DFT results

NiFe in Pm-3m; MS2; total magnetic moment: 3.55 μB per formula unit
orthorhombic manganese monophosphide in #62; PBEsol (remark: other calculations of this phase find no net moment); total magnetic moment: 1.38 μB per formula unit
NaTiSe2 in C2/c; PBEsol+SOC (remark: another spin order may be lower); total magnetic moment: 1.0 μB per formula unit
tetragonal magnesium aluminum antimonide MgAl4Sb5 in #82; r2SCAN; total magnetic moment: 0.00 μB per formula unit
hexagonal magnesium mercury oxide Mg2HgO3 in #194; r2SCAN+rVV10; total magnetic moment: 0.00 μB per formula unit
V2Al5Fe in Cmmm; MS-PBEl (remark: another spin order may be lower); total magnetic moment: 5.03 μB per formula unit
rhombohedral magnesium beryllium selenide MgBeSe2 in #160; r2SCAN+rVV10; total magnetic moment: 0.00 μB per formula unit
orthorhombic Li1 Se4 Si1 Y1 in #40; r2SCAN+rVV10; total magnetic moment: 0.00 μB per formula unit
cubic Os2TaAl intermetallic in #225; r2SCAN; total magnetic moment: 0.00 μB per formula unit
orthorhombic Li2 O6 Sn1 Te1 in #34; HSE06; total magnetic moment: 0.00 μB per formula unit
cubic cobalt platinum nitride Co3PtN in #221; LDA (VWN); total magnetic moment: 4.93 μB per formula unit
CaYFe4Si4 in P4/mmm; PBEsol (remark: the magnetic order is undecided); total magnetic moment: 1.85 μB per formula unit
monoclinic titanium oxide Ti8O9 in #12; r2SCAN; total magnetic moment: 0.00 μB per formula unit
orthorhombic Sr2NiRh2 intermetallic in #64; r2SCAN; total magnetic moment: 0.00 μB per formula unit
rhombohedral manganese titanium oxide Mn3Ti3O8 in #166; r2SCAN; total magnetic moment: 3.00 μB per formula unit
rhombohedral praseodymium iridium hydride PrIrH6 in #166; r2SCAN (remark: 4f moments left out); total magnetic moment: 0.00 μB per formula unit